vdW-DF-C09 predicts that BaYAlO₄ (#74) has a me* of 0.49 m0.
r2SCAN+U predicts that V₆F₁₃ (#2) has a me* of 31.00 m0.
PBEsol predicts that SrNi₂F₆ (#162) (remark: doubtful) has a me* of 5.27 m0.
r2SCAN+rVV10 gives Sn₅S₂Br₆ (#12) a me* of 0.51 m0.
r²SCAN gives Ag₄PbP₁₀ (#160) a me* of 0.25 m0.
HSE06+D3 predicts that TiPt2S6 (R-3) (at 3 GPa) has a me* of 0.98 m0.
r2SCAN+U predicts that CoAs2O4 (P42/m) has a me* of 1.80 m0.
SCAN gives Ba2AlTaO6 (Fm-3m) a me* of 0.93 m0.